formula	symmetry	functional	calculated direct band gap with SOC [eV]
C14H13BrHgI2N4	P-1, no. 2	r²SCAN+rVV10	3.31
KPa(AsO4)2	P-3m1, no. 164	r²SCAN	2.81
Na3Ca2PaS6	C2/m, no. 12	r²SCAN	2.29
GaC5NH5I3	P-1, no. 2	r²SCAN+rVV10	2.93
Na3Tl2InI6	C2/m, no. 12	r²SCAN+rVV10	2.54
CsUO2(SeO3)Cl	P21/c, no. 14	r²SCAN	2.20
Cs2CeI6	Fm-3m	r²SCAN+rVV10	0.75
KSnH3	P21/m	r²SCAN	2.27